Task: estimate the r2SCAN shifted to the HSE06 gap with spin–orbit coupling result for Sr2BiNbO6 (space group Pn-3).
Answer: α_direct at λ = 589 nm 0.00 per μm and ideal PCE at 0.5 μm absorber thickness (direct transitions only) 7.1 %

Task: estimate the r2SCAN shifted to the HSE06 gap result for CaBi(BO3)2 (space group No. 148).
Answer: α_direct at λ = 589 nm 0.00 per μm

Q: What does r2SCAN shifted to the HSE06 gap give for TiNiIrAl (space group No. 216)?
A: The α_direct at λ = 589 nm is 78 per μm and the ideal PCE at 0.5 μm absorber thickness (direct transitions only) is 28.5 %.

Task: estimate the r2SCAN shifted to the HSE06 gap result for Na8HfP4 (space group No. 227).
Answer: α_direct at λ = 589 nm 0.00 per μm and ideal PCE at 0.5 μm absorber thickness (direct transitions only) 9.8 %

Task: estimate the r2SCAN+rVV10 shifted to the HSE06 gap result for cadmium sulphide (space group No. 223).
Answer: α_direct at λ = 589 nm 0.00 per μm and ideal PCE at 0.5 μm absorber thickness (direct transitions only) 15.2 %

Task: estimate the r2SCAN+U shifted to the HSE06 gap result for LiIn2CrCl6 (space group Fm-3m).
Answer: α_direct at λ = 589 nm 0.00 per μm and ideal PCE at 0.5 μm absorber thickness (direct transitions only) 1.9 %

Task: estimate the r2SCAN shifted to the HSE06 gap with spin–orbit coupling result for cadmium telluride.
Answer: α_direct at λ = 589 nm 4.0 per μm and ideal PCE at 0.5 μm absorber thickness (direct transitions only) 29.8 %

Task: estimate the r2SCAN shifted to the HSE06 gap result for ZnIr2S4 (space group No. 227).
Answer: α_direct at λ = 589 nm 0.00 per μm and ideal PCE at 0.5 μm absorber thickness (direct transitions only) 18.7 %